compound	space group	functional	number of electrons in occupied 5p states per Ba atom	E_F-referenced center of mass of the occupied Ba 5p partial DOS [eV]	number of electrons in occupied 5s states per In atom	E_F-referenced center of mass of the occupied In 5s partial DOS [eV]	number of electrons in occupied 5p states per In atom	E_F-referenced center of mass of the occupied In 5p partial DOS [eV]
ordered Ba1.5Sr3.5In2	C2/m	r2SCAN meta-GGA	6.0	-14.48	1.7	-4.89	3.6	-0.73